Crystal, Symmetry, Functional, Result
bismite (bismuth trioxide), -, r²SCAN, unit cell volume 334.0 Å³; number of atoms in the cell 20; volume per atom 16.70 Å³
Fe3GaSi2, P6/mmm, GGA-PBEsol, unit cell volume 78.37 Å³; number of atoms in the cell 6
Nb2O5, Cmmm, GGA-PBEsol, unit cell volume (Z = 2) 192.4 Å³
chalcopyrite CuBTe2, -, HSE06+D3, unit cell volume 331.4 Å³; number of formula units Z 4; volume per atom 20.71 Å³
Tl2NbV5O16, P-1, r²SCAN, unit cell volume (48 atoms) 725.3 Å³
AlSiCN, Pmn2_1, r²SCAN, unit cell volume 82.88 Å³; number of atoms in the cell 8; volume per atom 10.36 Å³
W2TeS3, R3m, r2SCAN+rVV10, unit cell volume (hexagonal axes) 724.7 Å³; number of formula units Z 6; volume per atom 20.13 Å³
C12H10MnN2O6, C2/c, r2SCAN+rVV10, unit cell volume (124 atoms) 1127 Å³; volume per atom 9.090 Å³
MgFeC2O6, R-3, GGA-PBEsol, unit cell volume (hexagonal axes) 280.6 Å³; number of formula units Z 3
Y4PbPTe2, Imma, PET-OMAD-S (machine-learned potential), unit cell volume 867.4 Å³; number of atoms in the cell 32
RbNaMg2As2, P4mm, r²SCAN, unit cell volume 162.0 Å³; number of formula units Z 1; volume per atom 27.00 Å³
BiSn3Te6, P2_1/m, r2SCAN+rVV10, unit cell volume (Z = 2) 682.6 Å³; volume per atom 34.13 Å³
Fe3Pd4, C2/m, r²SCAN, unit cell volume (Z = 2) 195.2 Å³
Ba2GaTaO6, Fm-3m, r²SCAN, unit cell volume 525.7 Å³; number of formula units Z 4
CdCl2-type cobalt dichloride, -, r2SCAN+rVV10, unit cell volume (hexagonal axes) 184.2 Å³; number of atoms in the cell 9
perovskite calcium ferrate(IV), Pnma, r2SCAN+U, unit cell volume 214.4 Å³; number of atoms in the cell 20; volume per atom 10.72 Å³
Hf2Cu5Zn5, Pmmm, r²SCAN, unit cell volume 169.7 Å³; number of atoms in the cell 12
PbCu2Sn3S8, R-3m, r²SCAN, "unit cell volume (hexagonal axes, Z = 3) 1034 Å³"
Li3BF2, P-6m2, r2SCAN+rVV10, unit cell volume (Z = 2) 111.6 Å³
LaLuO3 (lanthanum lutetium oxide), Pnma, MACE-MPA-0 (machine-learned potential), unit cell volume 292.5 Å³; number of formula units Z 4
Mn3FeCo4, P4/mmm, r²SCAN, unit cell volume 91.84 Å³; number of atoms in the cell 8
CdMg4Te5, Cm, GGA-PBEsol, unit cell volume 671.3 Å³; number of formula units Z 2; volume per atom 33.57 Å³
Ga4NP3, Amm2, PET-MAD-S 1.6 (machine-learned potential), unit cell volume (Z = 2) 285.3 Å³
TiSiC2, P3m1, r²SCAN, unit cell volume (Z = 2) 93.45 Å³